{"compound": "Bi2IrBa6", "space_group": "P21/c, no. 14", "method": "r2SCAN+rVV10", "E_hull [meV/atom]": 57, "cohesive energy (E_coh) [eV/atom]": 3.61, "total DOS at the Fermi energy [per eV per atom]": 0.24, "unrenormalized Sommerfeld coefficient γ0 [mJ/(mol K²)]": 5.13, "mass density [g cm⁻³]": 5.87, "heat of formation with spin-orbit effects included [eV/atom]": -0.698}
{"compound": "PtLa2Si2", "space_group": "C2/m, no. 12", "method": "r²SCAN", "E_hull [meV/atom]": 16, "cohesive energy (E_coh) [eV/atom]": 5.64, "total DOS at the Fermi energy [per eV per atom]": 0.44, "unrenormalized Sommerfeld coefficient γ0 [mJ/(mol K²)]": 5.20, "mass density [g cm⁻³]": 7.40, "heat of formation with spin-orbit effects included [eV/atom]": -1.061}
{"compound": "BaPdScSe3", "space_group": "P21/m", "method": "r2SCAN+rVV10", "E_hull [meV/atom]": 59, "cohesive energy (E_coh) [eV/atom]": 4.83, "total DOS at the Fermi energy [per eV per atom]": 0.44, "unrenormalized Sommerfeld coefficient γ0 [mJ/(mol K²)]": 6.18, "mass density [g cm⁻³]": 5.81}
{"compound": "AuNi", "space_group": "P4/nmm, no. 129", "method": "PBEsol+DMFT", "Sommerfeld constant [mJ/(mol K²)]": 19.166}
{"compound": "HfTi3S3Se5", "space_group": "P3m1", "method": "PBEsol+DMFT", "Sommerfeld constant [mJ/(mol K²)]": 3.20}
{"compound": "Nb3TiS4Se4", "space_group": "P3m1, no. 156", "system": "pressure: 4.5 GPa", "method": "PBEsol+DMFT", "Sommerfeld constant [mJ/(mol K²)]": 25.19}
{"compound": "GaP3O9", "space_group": "P21/c, no. 14", "method": "r²SCAN", "vib. entropy (50 K) [J/(mol K)]": 13, "vib. entropy (100 K) [J/(mol K)]": 46, "vib. entropy (200 K) [J/(mol K)]": 122, "vib. entropy (298 K) [J/(mol K)]": 191, "vib. entropy (600 K) [J/(mol K)]": 358, "vib. entropy (1000 K) [J/(mol K)]": 504}
{"compound": "GdCrOSe2", "space_group": "C2/m", "method": "r²SCAN", "E_hull [meV/atom]": 9, "cohesive energy (E_coh) [eV/atom]": 5.16, "total DOS at the Fermi energy [per eV per atom]": 0.05, "unrenormalized Sommerfeld coefficient γ0 [mJ/(mol K²)]": 0.60, "mass density [g cm⁻³]": 7.11}